Simulation summary

DFT (r2SCAN) run on Fe3Al2Ge in P-3m1 finished: average volume per atom = 12.2 A^3/atom
HSE06+BSE run on LiBr (lithium bromide) in P42/mnm finished: index of refraction at 589 nm (excitons included) = 1.865 [lab value: LiBr (cubic, Fm-3m): refractive index = 1.784 (at 589 nm)]
DFT (r2SCAN) run on matlockite-type BaFI in P4/nmm finished: electron effective mass m* = 0.48 m0
DFT (r2SCAN) run on CuNiPtS4 in Imma finished: volume magnetization μ0M = 0.10 T, spin polarisation at the Fermi level = 100 %
r2SCAN+rVV10 run on Cs3AgMg2Br8 in P-3m1 finished: in-plane (ab) hole effective mass = 3.1 m0, c-axis hole effective mass = 35 m0
HSE06+D3 run on YTeBr in Pmmn, nanosheet, 1-layer slab finished: energy of cleavage = 0.16 J/m2
DFT (r2SCAN) run on Cd3Mg4S6Se in R3m finished: wavenumber of the lowest-lying optical phonon at the Brillouin zone centre (negative if imaginary) = 26.29 cm⁻¹, one-third of the trace of the high-frequency dielectric tensor = 4.490, mean long-wavelength refractive index = 2.119, birefringence (ne − no) = -0.011
a fit to the RPA's screening (on r2SCAN's bands) run on gamma-CuI in F-43m finished: inverse screening length = 1.24 Å⁻¹
DFT (r2SCAN) run on Sr3RhPd in P21/c finished: net magnetization = 0.03 μ_B/atom
DFT-PBEsol run on MoSi2-type Au2Al in I4/mmm, +1% biaxial strain in the (001) plane, other dimensions held (remark: without LO-TO splitting) finished: ω_max(Γ) = 185 cm⁻¹
DFT (r2SCAN) run on SiO2 (silica) in C2 finished: ε(0) = 3.8 [lab value: SiO2 (amorphous): static permittivity = 3.9 (298 K)]
r2SCAN+rVV10 run on Sb2S3(100) with a Tl2BeF4(001) overlayer finished: interfacial work of separation = 0.24 J/m2, smallest cross-interface atomic separation = 2.95 Å, interfacial dipole = -0.31 eV